According to DFT (r2SCAN), SnPd4BaAs2 (P4/mmm, No. 123) has a real part of the dielectric function at 633 nm of -6.4 and an ε2 at 633 nm of 9.5.

At the DFT (r2SCAN) level, Ti3P (I-4) shows a real part of the dielectric function at 633 nm of -0.80 and an ε2 at 633 nm of 22.

At the DFT (r2SCAN) level, NiTiP (Pnma, No. 62) shows a real part of the dielectric function at 633 nm of 6.1 and an ε2 at 633 nm of 21.

According to DFT (r2SCAN), Zn2Cu2IrNi2 (C2/m, No. 12) has a real part of the dielectric function at 633 nm of -10 and an ε2 at 633 nm of 24.

At the DFT (r2SCAN) level, Pd2AgTe2 (C2/m, No. 12) shows a real part of the dielectric function at 633 nm of -6.2 and an ε2 at 633 nm of 6.2.

At the r2SCAN+rVV10 level, Pd2Ba2Sb (C2/c, No. 15) shows a real part of the dielectric function at 633 nm of 3.4 and an ε2 at 633 nm of 13.

According to DFT (r2SCAN), Ni4CaAsP2 (P4/mmm, No. 123) has a real part of the dielectric function at 633 nm of -0.12 and an ε2 at 633 nm of 9.5.

At the DFT (r2SCAN) level, Pd7Pt2In3 (Fmmm) shows a real part of the dielectric function at 633 nm of -6.3 and an ε2 at 633 nm of 22.